Simulation summary

compound	symmetry	functional	result
LuV2Ga4	I4/mmm	r2SCAN	unit cell volume 225.5 Å³; number of atoms in the cell 14
Ga4AlB3As8	Pmm2	r2SCAN	volume of the conventional unit cell 307.1 Å³; number of formula units Z 1
stronalsite (Na2SrAl4Si4O16)	-	r2SCAN	cell volume V 1391 Å³; number of atoms in the cell 108; volume per atom 12.88 Å³
HgCdS2	R-3m	r2SCAN+rVV10	volume of the unit cell (hexagonal axes) 311.4 Å³; number of atoms in the cell 12; volume per atom 25.95 Å³
Ga2NP	P3m1	LDA	unit cell volume (4 atoms) 61.27 Å³
TaNb3P4	C2	PBEsol	unit cell volume 248.2 Å³; number of formula units Z 2
Y4AlTeSe2	P2/m	r2SCAN+rVV10	unit cell volume (Z = 1) 207.9 Å³
MgTaAu6	P4/mmm	SevenNet-0 (machine-learned potential)	unit-cell volume (Z = 1) 142.8 Å³